formula  symmetry  case  method  cleaving energy [J m⁻²]
MoReSe$_6$Ta  Cm  two-dimensional crystal, 3 ML  optB88-vdW  0.4
SbBO3  P-1  sheet, 2 layers  PET-OMat-S+D3(BJ) (machine-learned potential)  0.4
hafnium diselenide  R$\bar{3}$m  two-dimensional crystal, 4 ML  SCAN+rVV10  0.3
WMoSSe3  P21/m  sheet, 2 layers  PET-MAD-S 1.6+D3(BJ) (machine-learned potential)  0.4